rigid-ion Morse (force field) gives CoTiO3 (space group R-3) a unit cell volume (hexagonal axes) of 318.0 Å³ and a number of formula units Z of 6.
GGA-PBEsol gives kesterite Cu2ZnGeS4 (space group I-4) a unit-cell volume of 292.9 Å³ and a number of atoms in the cell of 16.
r2SCAN+rVV10 predicts that TiAlAs2 (space group Cmc21) has a cell volume V (Z = 4) of 319.2 Å³.
GGA-PBEsol gives intermetallic SrAg<sub>3</sub>Al<sub>2</sub> (space group P6/mmm) a volume of the unit cell of 120.8 Å³, a number of atoms in the cell of 6 and a volume per atom of 20.14 Å³.
r2SCAN+rVV10 gives sodium rhodium arsenide (Na<sub>2</sub>Rh<sub>3</sub>As) (space group R-3m) a unit cell volume (hexagonal axes, Z = 3) of 293.0 Å³ and a volume per atom of 16.28 Å³.
HSE gives MgPdCuGa (space group F-43m) a unit-cell volume of 234.7 Å³, a number of formula units Z of 4 and a volume per atom of 14.67 Å³.
vdW-DF3-opt1 predicts that magnesium zinc carbide (MgZnC) (space group P-43m) has a unit cell volume of 144.8 Å³, a number of atoms in the cell of 12 and a volume per atom of 12.06 Å³.
GGA-PBE gives intermetallic LiNiGa<sub>2</sub> (space group Fm-3m) a cell volume V (Z = 4) of 207.5 Å³.
r²SCAN gives A15 V<sub>3</sub>Ir a unit cell volume of 107.9 Å³, a number of atoms in the cell of 8 and a volume per atom of 13.49 Å³.
GGA-PBEsol predicts that As2 S1 Zr2 (space group P-3m1) has a cell volume V of 105.7 Å³, a number of formula units Z of 1 and a volume per atom of 21.14 Å³.
r²SCAN gives intermetallic PdAg<sub>2</sub>Cu<sub>3</sub>Sn<sub>2</sub> (space group Pm) a unit-cell volume (8 atoms) of 128.5 Å³.
rev-vdW-DF2 predicts that Br2 F2 Si1 (space group Fdd2) has a cell volume (Z = 8) of 1055 Å³ and a volume per atom of 26.37 Å³.